DFT results

LDA gives w-BN (P63mc) a unit cell volume of 23.17 Å³ and a number of atoms in the cell of 4.
r²SCAN gives AlInGa₂Sb₄ (P-42m) a unit cell volume of 244.4 Å³ and a number of formula units Z of 1.
GGA-PBEsol predicts that Mg₂CuAu₄ (I4/mmm) has a unit cell volume (Z = 2) of 243.2 Å³.
GGA-PBEsol gives V₁₂IrRh₃ (Fm-3) a unit cell volume of 842.4 Å³ and a number of atoms in the cell of 64.
LDA gives PbCdSTe (Cm) a unit cell volume of 409.0 Å³ and a number of formula units Z of 4.
AM05 predicts that TiNb₂NiCu₆ (P4mm) has a unit cell volume (10 atoms) of 129.5 Å³ and a volume per atom of 12.95 Å³.
r²SCAN gives Y3Cu (P4/mmm) a unit cell volume (Z = 1) of 108.9 Å³ and a volume per atom of 27.23 Å³.
r²SCAN gives Cu3GeO5 (P2/m) a unit cell volume (Z = 2) of 185.0 Å³.
HSEsol predicts that Sc3RuAg2 (P4/mmm) has a unit cell volume (6 atoms) of 109.7 Å³.
r²SCAN predicts that Nb₄H₇ (P-43m) has a unit cell volume (11 atoms) of 92.07 Å³.
r²SCAN gives KPd₃TlS₂ (R-3m) a unit cell volume (hexagonal axes, Z = 3) of 505.7 Å³ and a volume per atom of 24.08 Å³.
r²SCAN predicts that Nb₂Cr₂C₃ (Cmcm) has a unit cell volume (28 atoms) of 303.2 Å³ and a volume per atom of 10.83 Å³.